First-principles data

r2SCAN+rVV10 predicts that HfSi2 (010) deposited on Ca4As2O (001) has a smallest cross-interface atomic separation of 2.77 angstrom.

r2SCAN+rVV10 gives ZnAl2O4 (111) deposited on Ta3N5 (110) a smallest cross-interface atomic separation of 1.85 angstrom.

r2SCAN+rVV10 gives IrGe4 (10-10) deposited on Ag2ZnSiS4 (010) a smallest cross-interface atomic separation of 2.45 angstrom and an interface dipole (ID) of -0.10 eV.

r2SCAN+rVV10 predicts that Ni2In3 (0001) deposited on WSe2 (0001) has a smallest cross-interface atomic separation of 3.02 angstrom and an interface dipole (ID) of 0.18 eV.

r2SCAN+rVV10 predicts that Im-3m Mo(100) on I4/mmm Ca4As2O(001) has a smallest cross-interface atomic separation of 2.90 angstrom and an interface dipole (ID) of 1.86 eV.

r2SCAN+rVV10 predicts that P63/mmc Ru(10-10) on I4/mmm Bi2O2Se(112) has a smallest cross-interface atomic separation of 2.17 angstrom.

r2SCAN+rVV10 gives NbSi2 (0001) deposited on Ge (100), lattice match 3 a smallest cross-interface atomic separation of 2.39 angstrom and an interface dipole (ID) of -0.614 eV.

r2SCAN+rVV10 gives cubic NbN (100) deposited on LaAsTe (001) a smallest cross-interface atomic separation of 2.62 angstrom and an interface dipole (ID) of -0.770 eV.

r2SCAN+rVV10 predicts that Pnma NiSi(001) on R-3c LaAlO3(01-12) has a smallest cross-interface atomic separation of 1.66 angstrom.

r2SCAN+rVV10 predicts that Ni (110) deposited on cubic CdSe (110) has a smallest cross-interface atomic separation of 2.39 angstrom and an interface dipole (ID) of -0.18 eV.

r2SCAN+rVV10 predicts that InSb (100) deposited on CdTe (100), lattice match 2 has a min. cross-interface atomic distance of 2.76 angstrom.

r2SCAN+rVV10 predicts that Cmcm Pd3Te2(021) on P63/mmc GaSe(0001) has a smallest cross-interface atomic separation of 2.54 angstrom.